Task: estimate the PBEsol result for Al2Ga4NP3As2 [Pm].
Answer: energy relative to the composition-weighted average of Ga$_{6}$NP$_{3}$As$_{2}$ and Al$_{6}$NP$_{3}$As$_{2}$ in their Pm forms 4.575 meV/atom